First-principles data

Task: estimate the DFT (PBE) result for hexagonal BaTiS3 (P6_3/mmc).
Answer: unit-cell volume 232.4 Å³ and number of formula units Z 2

Q: What does PET-MAD-S 1.6+D3(BJ) (machine-learned potential) give for CsMgH2F (P4/mmm)?
A: The unit-cell volume is 74.16 Å³ and the number of formula units Z is 1.

Task: estimate the DFT (r2SCAN) result for Ni5Cu4 (I4/mmm).
Answer: unit-cell volume 195.5 Å³, number of formula units Z 2 and volume per atom 10.86 Å³

Task: estimate the DFT (r2SCAN) result for TaPd12In3 (P4/mmm).
Answer: unit-cell volume 252.6 Å³, number of formula units Z 1 and volume per atom 15.79 Å³